With r²SCAN, we obtain for NbRuSb half-Heusler (at 300 K) a frequency ω at which the normalized cumulative κ_L reaches 50% of 85 cm⁻¹ and a frequency ω at which the normalized cumulative κ_L reaches 90% of 181 cm⁻¹.
With r²SCAN, we obtain for MnV2Se4 [C2/m] (at 300 K) a frequency ω at which the normalized cumulative κ_L reaches 50% of 63 cm⁻¹ and a frequency ω at which the normalized cumulative κ_L reaches 90% of 128 cm⁻¹.
With r2SCAN+U, we obtain for Co2Te3O8 [C2/c] (at 600 K) a frequency ω at which the normalized cumulative κ_L reaches 50% of 44 cm⁻¹ and a frequency ω at which the normalized cumulative κ_L reaches 90% of 250 cm⁻¹.
Calculations on PdSi4P4 [P1, no. 1] (at 300 K) with r²SCAN yield a frequency ω at which the normalized cumulative κ_L reaches 50% of 60 cm⁻¹ and a frequency ω at which the normalized cumulative κ_L reaches 90% of 134 cm⁻¹.
With r²SCAN, we obtain for GeRuTe [P21/c, no. 14] (at 600 K) a frequency ω at which the normalized cumulative κ_L reaches 50% of 73 cm⁻¹ and a frequency ω at which the normalized cumulative κ_L reaches 90% of 152 cm⁻¹.
With r2SCAN+rVV10, we obtain for Rb3Sc3ThTe8 [R-3m, no. 166] (at 300 K) a frequency ω at which the normalized cumulative κ_L reaches 50% of 37 cm⁻¹ and a frequency ω at which the normalized cumulative κ_L reaches 90% of 101 cm⁻¹.
With r²SCAN, we obtain for BaBiMgF7 [P21/c, no. 14] (at 300 K) a frequency ω at which the normalized cumulative κ_L reaches 50% of 28 cm⁻¹ and a frequency ω at which the normalized cumulative κ_L reaches 90% of 288 cm⁻¹.
With r2SCAN+rVV10, we obtain for GeSbP [Pm, no. 6] (at 600 K) a frequency ω at which the normalized cumulative κ_L reaches 50% of 46 cm⁻¹ and a frequency ω at which the normalized cumulative κ_L reaches 90% of 121 cm⁻¹.